With DFT (LDA), we obtain for CuPdPtFe (I-4m2) (remark: doubtful) a MCA energy (positive for easy-axis anisotropy) of -0.130 meV atom⁻¹. With DFT-PBEsol, we obtain for InPt6Co (P4/mmm) ((001) in-plane biaxial strain of +1%) (remark: not the ground state; doubtful) a MCA energy (positive for easy-axis anisotropy) of -0.006 meV atom⁻¹ and a Ku of -0.067 MJ/m³.